We ran DFT-HSE06 on LiBeAsO4 (I-4) and found that its calculated band gap Eg is 6.62 eV.
We ran DFT-HSE06 on ilmenite-type magnesium metagermanate (under uniaxial strain of +0.5% in the [0001] direction) and found that its average transverse strain is -0.078 %.